DFT results

When germanium(IV) fluoride (space group #15) is calculated with r²SCAN+D3(BJ), the conventional cell volume is 278.7 Å³ and the number of atoms in the cell is 20.

When MoRu6 (space group #12) is calculated with r²SCAN, the conventional cell volume is 193.8 Å³ and the number of atoms in the cell is 14.

When Ba3SrF8 (space group #221) is calculated with LDA, the conventional cell volume is 211.9 Å³, the number of formula units Z is 1 and the volume per atom is 17.65 Å³.

When Zn6CF16 (space group I-43m) is calculated with r²SCAN, the conventional cell volume (46 atoms) is 1054 Å³.

When Ca2PbBiMn5AlO16 (space group #6) is calculated with r²SCAN+U+rVV10, the conventional cell volume is 311.5 Å³, the number of atoms in the cell is 26 and the volume per atom is 11.98 Å³.

We ran r²SCAN+rVV10 on C18H26CuN4O8S2 (space group #2) and found that its conventional cell volume is 523.9 Å³, its number of atoms in the cell is 59 and its volume per atom is 8.880 Å³.

We ran GGA-PBEsol on Ru6Ga5Sn (space group Cmmm) and found that its conventional cell volume is 332.9 Å³ and its number of formula units Z is 2.

We ran r²SCAN on ZnGeSbP (space group #24) and found that its conventional cell volume (Z = 4) is 382.9 Å³.